DFT results

| Formula | Space group | Method | Result |
|---|---|---|---|
| InBSb₂ | P3m1, no. 156 | PET-OMat-S (machine-learned potential) | volume of the conventional unit cell (Z = 1) 103.1 Å³ |
| U₃MnSb₅ | P6₃/mcm, no. 193 | GGA-PBE | volume of the conventional unit cell (Z = 2) 440.5 Å³ |
| Fe₃Os₃Ga₂ | P4̄m2, no. 115 | r²SCAN | volume of the conventional unit cell 105.5 Å³; number of atoms in the cell 8 |
| TaW₂MoSe₈ | Pmm2, no. 25 | GFN1-xTB (tight binding) | volume of the conventional unit cell (Z = 1) 225.3 Å³; volume per atom 18.78 Å³ |
| LaGdCu₂O₄ | C2/m, no. 12 | SevenNet-0 (machine-learned potential) | volume of the conventional unit cell (16 atoms) 276.9 Å³; volume per atom 17.31 Å³ |
| Na2CuAl4Si2 | I4/mmm | r²SCAN | volume of the conventional unit cell (18 atoms) 338.2 Å³ |
| K₂V₆O₁₃ | C2/m, no. 12 | PBE+U | volume of the conventional unit cell 539.3 Å³; number of atoms in the cell 42 |
| Cd₃V₂O₈ | C2/m, no. 12 | r²SCAN | volume of the conventional unit cell 332.3 Å³; number of formula units Z 2 |